r²SCAN predicts that InCuPtTi (F-43m) has an interband ε_2 at 3 eV of 13 and an interband ε_2 at 5 eV of 15.
r²SCAN predicts that InNi2Tb2 (Cmmm) has a Tb 5d orbital occupancy per atom of 2.2, an occupied Tb 5d band centre relative to E_F of -2.28 eV, a Ni 3d orbital occupancy per atom of 8.9, an occupied Ni 3d band centre relative to E_F of -1.91 eV, an In 5s orbital occupancy per atom of 1.2 and an occupied In 5s band centre relative to E_F of -5.70 eV.
r²SCAN predicts that BiCa2H (P4/nmm) has a Ca root mean square displacement (1D RMSD) at 0 K of 0.055 Å, a Bi root mean square displacement (1D RMSD) at 0 K of 0.035 Å and a H root mean square displacement (1D RMSD) at 0 K of 0.148 Å.
r2SCAN+rVV10 predicts that TaBO4(110) on a BaO(100) substrate has an ideal work of separation (W_sep) of 0.33 J/m2, a closest atomic contact across the interface of 2.93 Å and an interface dipole potential of 1.27 eV.
HSE predicts that MnCaAs2O7 (P21/c) has a computed band gap of 3.6 eV.
HSE12s gives Al5N2P2Sb (R3m) an average volume per atom of 17 Å³ per atom.
SOGGA gives AlTaK2O6 (Fm-3m) (-4.5% uniaxial strain along [001], other dimensions held) a DOS near E_F (about ±0.2 eV) of 0.586 states/eV per atom, a ΔE vs. the undeformed cell of 27.60 meV per atom and a σ (uniaxial, tension positive) of -17.78 GPa.
r²SCAN predicts that Ca2BeN2 (C2/m) has a total magnetic moment per atom of 0.0 μ_B/atom.
GGA-PBEsol predicts that ZrTiC2 (P-3m1) (remark: without LO-TO splitting) has a maximum zone-center phonon frequency (no LO-TO splitting) of 683 cm⁻¹.
r2SCAN+rVV10 shifted to the HSE06 gap gives RuBr3 (Pmmn) a computed offset of the absorption onset above the band gap of 0.23 eV, a threshold energy for direct absorption of 10 per micrometer of 1.55 eV, an absorption coefficient at 589 nm from direct transitions of 1.4 per μm and an ideal solar cell efficiency for a 0.5 μm thick absorber with direct absorption only of 24.1 %.
r²SCAN predicts that scheelite-type VYO4 (I41/a) (at 600 K) has a 3rd-order/2nd-order force ratio in percent for thermal displacements with classical statistics of 20, a percent of heat-carrying phonon scattering due to four-phonon processes of 7 and a percentage contribution of tunneling to thermal conductivity of 17.
r²SCAN gives AlCa2SbO6 (010) (P21/c) (terminated by 2 O over Ca) a filled surface-state position with respect to the VB maximum of 0.97 eV, an E_CBM − E_SS (lowest unoccupied surface state) of 0.98 eV and an azimuthally averaged tensile surface stress of 0.9 N/m.
r²SCAN gives Sn3PbO8 (P-421m) a total magnetic moment per atom of 0.0 μ_B/atom.
r2SCAN+U shifted to the HSE06 gap predicts that AlCo2Ba2F11 (P32) has a n_o(589 nm) of 1.53 and a refractive index along the c axis at 589 nm of 1.52.
r²SCAN predicts that InPd7Te2 (I4/mmm) has a Re(ε) at 633 nm of -11 and an imaginary relative permittivity (2nk) at 633 nm of 18.
r2SCAN+rVV10 gives Ga2Te2S (Imm2) an average Bader volume per Ga atom of 16.4 Å³, an average Bader volume per Te atom of 38.5 Å³ and an average Bader volume per S atom of 31.8 Å³.
r2SCAN+rVV10 gives GdTaO4(010) on a Sr2NI(0001) substrate an ideal work of separation (W_sep) of 0.240 J/m2, a closest atomic contact across the interface of 3.35 Å and an interface dipole potential of 0.417 eV.
r2SCAN+rVV10 predicts that BiF5 (C2/c) has an elastic tensor component C11 of 41.9 GPa, an elastic tensor component C12 of 8.1 GPa, an elastic tensor component C13 of 19.6 GPa, an elastic tensor component C22 of 32.5 GPa, an elastic tensor component C23 of 7.1 GPa and an elastic tensor component C33 of 82.2 GPa.
r²SCAN predicts that CoRu4Ir (Amm2) has a computed E_g (with SOC) of 0.00 eV.
r2SCAN+rVV10 predicts that C3H10BF4N (P21/m) has a bulk-to-shear modulus ratio of 1.96, a longitudinal wave speed c_L of 4.24 km/s, a transverse acoustic velocity of 2.33 km/s, an average speed of sound of 2.60 km/s, a θ_D of 383 K and a minimum lattice contribution to the thermal conductivity of 1.2 W/mK.
r²SCAN predicts that Zr3CO (R-3) has a ΔE_f of -1.6 eV/atom.
r²SCAN gives CaO2 (Immm) (-2.25% biaxial strain in the (100) plane) a lowest optical phonon frequency at Γ (imaginary shown as negative) of 230.6 cm⁻¹, an orientation-averaged phonon thermal conductivity at 300 K of 20.05 W/mK and a direction-averaged lattice contribution to the thermal conductivity at 300 K with every element isotopically pure of 20.29 W/mK.
HSE gives NiFe2B (I-4) (+1% uniaxial strain along [001]) a DOS near E_F (about ±0.4 eV) of 0.326 states/eV per atom, a spin polarisation of the electronic states near the Fermi level of -38.36 % and a largest atomic spin magnetic moment of 3.136 μ_B.
r2SCAN+rVV10 predicts that TiSc3Li3Te8 (R-3m) has an occupied Te 5p band centre relative to the VBM of -2.63 eV.
PBEsol on HSE06 bands+SOC predicts that mobile holes (h⁺) in ordered ZnSe0.25S0.75 (P-43m) has a ħω_max of 41 meV.
r2SCAN+rVV10 gives C12H14Cr2N2O7 (P21) an E above hull of 304 meV per atom, an atomization energy per atom of 4.85 eV/atom and a D_calc of 1.84 g cm⁻³.
r2SCAN+rVV10 predicts that PdCeCl6 (P-1) has an average Bader volume per Ce atom of 18.2 Å³, an average Bader volume per Pd atom of 16.9 Å³ and an average Bader volume per Cl atom of 28.8 Å³.
r²SCAN gives HgZn3S3Se (R3m) an effective mass of electrons of 0.14 m_0.
r2SCAN+rVV10 predicts that SrCuInSe3 (P21/m) has a Sr root mean square displacement (1D RMSD) at 0 K of 0.045 Å, a Cu root mean square displacement (1D RMSD) at 0 K of 0.052 Å, an In root mean square displacement (1D RMSD) at 0 K of 0.041 Å and a Se root mean square displacement (1D RMSD) at 0 K of 0.044 Å.
r²SCAN gives In7Pd2Eu (I4/mmm) a principal component of the electric field gradient at the europium site of 1.99 ×10²¹ V/m², a europium electric field gradient (EFG) asymmetry parameter of 0.02, an absolute value of eQV_zz/h at the europium nucleus of 43.4 MHz, a highest Eu NQR frequency of 13.0 MHz, a principal component of the electric field gradient at the palladium site of -2.15 ×10²¹ V/m² and a palladium electric field gradient (EFG) asymmetry parameter of 0.00.
r²SCAN predicts that CuAgBa4O6 (Cmcm) has a highest infrared-active longitudinal optical mode frequency of 610 cm⁻¹.
r2SCAN+rVV10 gives C5H6N4O (P21) an elastic tensor component C11 of 20.8 GPa, an elastic tensor component C12 of 11.7 GPa, an elastic tensor component C13 of 14.3 GPa, an elastic tensor component C22 of 47.1 GPa, an elastic tensor component C23 of 13.3 GPa and an elastic tensor component C33 of 39.8 GPa.